First-principles data

* tetragonal Sc2MgRh (P4/mmm): r²SCAN abs. cross section per particle volume (small sphere in water, 400–700 nm) 23 μm²/μm³, abs. cross section per particle volume (small sphere in water, 700–1350 nm) 7.6 μm²/μm³
* orthorhombic Sc2TaCo3 (Cmmm): r²SCAN abs. cross section per particle volume (small sphere in water, 400–700 nm) 9.7 μm²/μm³, abs. cross section per particle volume (small sphere in water, 700–1350 nm) 6.3 μm²/μm³
* tetragonal Ag12Zn3Al (P4/mmm): r²SCAN abs. cross section per particle volume (small sphere in water, 400–700 nm) 28 μm²/μm³, abs. cross section per particle volume (small sphere in water, 700–1350 nm) 0.83 μm²/μm³
* tetragonal ZrPdCuSi2 (I-4m2): r²SCAN abs. cross section per particle volume (small sphere in water, 400–700 nm) 14 μm²/μm³, abs. cross section per particle volume (small sphere in water, 700–1350 nm) 6.5 μm²/μm³